Pb4SnS2Se3 in R-3m, no. 166 was studied in DFT-PBEsol, where its min. optical phonon freq. at Γ (imag. as negative) equals 34.14 cm⁻¹.
Within DFT-PBEsol, barium ruthenium antimonide (BaRu2Sb2) in I4/mmm, no. 139 is found to have a min. optical phonon freq. at Γ (imag. as negative) of 88.21 cm⁻¹, a phonon-induced electrical resistivity parallel to the basal plane at room temperature of 38.78 uOhm cm, a ρc (phonon-limited, 300 K) of 15.31 uOhm cm, a λe-ph of 0.186 and a 300 K electron mean free path of 12.28 nm.